Calculations on Zr8H9 (space group F-43m) with a learned potential, harmonic, at constant volume, on a structure that the potential relaxed and DFT didn't yield a constant-volume heat capacity C<sub>V</sub> at 298 K (MLIP, harmonic approximation) of 218 J/(mol K).
With a learned potential, harmonic, at constant volume, on a structure that the potential relaxed and DFT didn't, we obtain for tetragonal Nd<sub>4</sub>Ti<sub>4</sub>O<sub>9</sub>Se<sub>5</sub> (space group P4/mmm) a constant-volume heat capacity C<sub>V</sub> at 298 K (MLIP, harmonic approximation) of 466 J/(mol K).
With a learned potential, harmonic, at constant volume, on a structure that the potential relaxed and DFT didn't, we obtain for vacancy-ordered double perovskite Cs<sub>2</sub>PtI<sub>6</sub> (element: Cs) a constant-volume heat capacity C<sub>V</sub> at 298 K (MLIP, harmonic approximation) of 220.5 J/(mol K).
Calculations on tetragonal BaNbO<sub>2</sub>N (space group P4mm) with a learned potential, harmonic, at constant volume, on a structure that the potential relaxed and DFT didn't yield a constant-volume heat capacity C<sub>V</sub> at 298 K (MLIP, harmonic approximation) of 99.0 J/(mol K).
With a learned potential, harmonic, at constant volume, on a structure that the potential relaxed and DFT didn't, we obtain for RbNaSiO3 (space group Pc) a constant-volume heat capacity C<sub>V</sub> at 298 K (MLIP, harmonic approximation) of 111.0 J/(mol K).
With a learned potential, harmonic, at constant volume, on a structure that the potential relaxed and DFT didn't, we obtain for tetragonal LiPd<sub>2</sub>H<sub>2</sub> (space group I4/mmm) (element: Pd) a constant-volume heat capacity C<sub>V</sub> at 298 K (MLIP, harmonic approximation) of 89.5 J/(mol K).
With a learned potential, harmonic, at constant volume, on a structure that the potential relaxed and DFT didn't, we obtain for ReOCl3 (space group C2/m) a constant-volume heat capacity C<sub>V</sub> at 298 K (MLIP, harmonic approximation) of 108.0 J/(mol K).
Calculations on Al2TeS2 (space group I41md) with a learned potential, harmonic, at constant volume, on a structure that the potential relaxed and DFT didn't yield a constant-volume heat capacity C<sub>V</sub> at 298 K (MLIP, harmonic approximation) of 107.0 J/(mol K).
With a learned potential, harmonic, at constant volume, on a structure that the potential relaxed and DFT didn't, we obtain for Y3CuGeSe7 (space group P63) a constant-volume heat capacity C<sub>V</sub> at 298 K (MLIP, harmonic approximation) of 284 J/(mol K).
With a learned potential, harmonic, at constant volume, on a structure that the potential relaxed and DFT didn't, we obtain for BaSrHf2O6 (space group Cmcm) a constant-volume heat capacity C<sub>V</sub> at 298 K (MLIP, harmonic approximation) of 205 J/(mol K).
With a learned potential, harmonic, at constant volume, on a structure that the potential relaxed and DFT didn't, we obtain for rhombohedral LiLaTi<sub>2</sub>O<sub>6</sub> (space group R3) a constant-volume heat capacity C<sub>V</sub> at 298 K (MLIP, harmonic approximation) of 193 J/(mol K).
Calculations on Zr5Pb3Se (space group P63/mcm) with a learned potential, harmonic, at constant volume, on a structure that the potential relaxed and DFT didn't yield a constant-volume heat capacity C<sub>V</sub> at 298 K (MLIP, harmonic approximation) of 215.1 J/(mol K).
With PET-MAD, harmonic, at constant volume, on a structure that the potential relaxed and DFT didn't, we obtain for orthorhombic Cs<sub>2</sub>HgCl<sub>4</sub> (space group Ama2) a constant-volume heat capacity C<sub>V</sub> at 298 K (MLIP, harmonic approximation) of 170.1 J/(mol K).
Calculations on tetragonal NaRhIrAs<sub>2</sub> (space group I-4m2) (element: Na) with PET-MAD, harmonic, at constant volume, on a structure that the potential relaxed and DFT didn't yield a constant-volume heat capacity C<sub>V</sub> at 298 K (MLIP, harmonic approximation) of 118.5 J/(mol K).
Calculations on K2S (space group Fm-3m) (element: K) with a learned potential, harmonic, at constant volume, on a structure that the potential relaxed and DFT didn't yield a constant-volume heat capacity C<sub>V</sub> at 298 K (MLIP, harmonic approximation) of 72.0 J/(mol K). When it is measured, the heat capacity is 74.68 J/(mol K) (298.15 K).
With PET-OMat, harmonic, at constant volume, on a structure that the potential relaxed and DFT didn't, we obtain for triclinic Sr<sub>3</sub>Ir<sub>2</sub>O<sub>9</sub> (space group P1) a constant-volume heat capacity C<sub>V</sub> at 298 K (MLIP, harmonic approximation) of 287 J/(mol K).
Calculations on Au2HfCl4F2 (space group Fmmm) with a learned potential, harmonic, at constant volume, on a structure that the potential relaxed and DFT didn't yield a constant-volume heat capacity C<sub>V</sub> at 298 K (MLIP, harmonic approximation) of 204.3 J/(mol K).
Calculations on orthorhombic Sr<sub>2</sub>Pt<sub>2</sub>Al (space group Immm) with a learned potential, harmonic, at constant volume, on a structure that the potential relaxed and DFT didn't yield a constant-volume heat capacity C<sub>V</sub> at 298 K (MLIP, harmonic approximation) of 119.5 J/(mol K).
With a learned potential, harmonic, at constant volume, on a structure that the potential relaxed and DFT didn't, we obtain for orthorhombic SrPd<sub>2</sub>H<sub>3</sub> (space group Immm) a constant-volume heat capacity C<sub>V</sub> at 298 K (MLIP, harmonic approximation) of 106.8 J/(mol K).
Calculations on triclinic ordered K<sub>0.5</sub>Na<sub>0.5</sub>AlSi<sub>3</sub>O<sub>8</sub> (space group P1) with a learned potential, harmonic, at constant volume, on a structure that the potential relaxed and DFT didn't yield a constant-volume heat capacity C<sub>V</sub> at 298 K (MLIP, harmonic approximation) of 203 J/(mol K).
Calculations on monoclinic LiMnGeF<sub>7</sub> (space group P2) with a learned potential, harmonic, at constant volume, on a structure that the potential relaxed and DFT didn't yield a constant-volume heat capacity C<sub>V</sub> at 298 K (MLIP, harmonic approximation) of 200 J/(mol K).
Calculations on triclinic TlGaSn<sub>2</sub>Se<sub>6</sub> (space group P1) (element: Tl) with PET-MAD, harmonic, at constant volume, on a structure that the potential relaxed and DFT didn't yield a constant-volume heat capacity C<sub>V</sub> at 298 K (MLIP, harmonic approximation) of 239 J/(mol K).
Calculations on orthorhombic Cs<sub>3</sub>Li<sub>2</sub>AuI<sub>6</sub> (space group Cmc2<sub>1</sub>) with a learned potential, harmonic, at constant volume, on a structure that the potential relaxed and DFT didn't yield a constant-volume heat capacity C<sub>V</sub> at 298 K (MLIP, harmonic approximation) of 289 J/(mol K).
Calculations on NaCa4B3O9 (space group P1) with a learned potential, harmonic, at constant volume, on a structure that the potential relaxed and DFT didn't yield a constant-volume heat capacity C<sub>V</sub> at 298 K (MLIP, harmonic approximation) of 287 J/(mol K).